DFT results

crystal & space group & theory & remark & total magnetic moment per formula unit [μ_B] \\
\hline
TmBi2O4Br & P4/mmm & HSE06 & other calculations of this phase find no net moment & 2.0 \\
K2Zn2SbP & Pmm2, no. 25 & r2SCAN & - & 0.00 \\
Y4C5 & Pbam & r2SCAN & - & 0.00 \\
Ga2BiAs & P-4m2, no. 115 & r²SCAN+rVV10 & - & 0.00 \\
Zr3Ta2C5 & R-3m & r2SCAN & - & 0.00 \\
VIr7 & Fm-3m, no. 225 & r2SCAN & - & 0.58 \\
MgMoF6 & R-3, no. 148 & PBEsol & - & 2.0 \\
PdNi5 & P-6m2, no. 187 & HISS & doubtful: the run may have ended in a false, metastable or unconverged electronic or spin state; another spin order may be lower & 5.08 \\
Ba9In3N2 & P-3m1, no. 164 & r2SCAN & - & 2.58 \\
MnBi2S4 & R-3m, no. 166 & LDA (VWN)+U & another spin order may be lower & 5.00 \\
AuInSiTe4 & P222, no. 16 & r2SCAN & - & 0.00 \\
MgCd16Be7O24 & Pm, no. 6 & r²SCANh & - & 0.00 \\
Ba2YOsO6 & Fm-3m, no. 225 & r2SCAN & - & 0.00 \\
LiNbO3-type NiTiO3 & - & r²SCAN+U & - & 0.00 \\
Al2W3N6 & P6_3/mcm, no. 193 & r2SCAN & - & 0.00 \\
TiV2P2S & P63/mmc & r2SCAN & - & 0.00 \\
CsSc2Hf2N5 & R-3m, no. 166 & r2SCAN & - & 0.00 \\
NiCr2ZrO6 & R-3, no. 148 & r²SCAN+U & - & 0.00 \\
Cu2ZnSiSeS3 & P1, no. 1 & r²SCAN+rVV10 & - & 0.00 \\
Cs2CoO3 & Cmce, no. 64 & r²SCAN+U & - & 0.00 \\
Sc3Pt4Sn2 & P-62m, no. 189 & r2SCAN & - & 0.00 \\
SrEuCu2S2F2 & P4mm & r2SCAN & - & 7.00 \\
VPtSi & F-43m, no. 216 & LDA & another spin order may be lower & 0.95 \\
Sr3Re2O7 & I4/mmm, no. 139 & r²SCAN+rVV10 & - & 0.00 \\
cubic RbNbO3 & - & r2SCAN & - & 0.00 \\
USiSe & I4/mmm, no. 139 & MS-B86bl & - & 1.64 \\
Ba2Zn2F9 & Pnma, no. 62 & r2SCAN & - & 1.00 \\
CuAlSi2As4 & I-4 & HSE06 & - & 0.00 \\
Ti3Ru & Fm-3m, no. 225 & BEEF-vdW & other calculations of this phase find no net moment & 2.40 \\
Cr3Ir2N & P4_132, no. 213 & r2SCAN & - & 0.00 \\
SnO & Pmc21 & optB86b-vdW & - & 0.00 \\
Sc7VO12 & C2/c, no. 15 & HSE06 & the magnetic order is undecided & 0.00 \\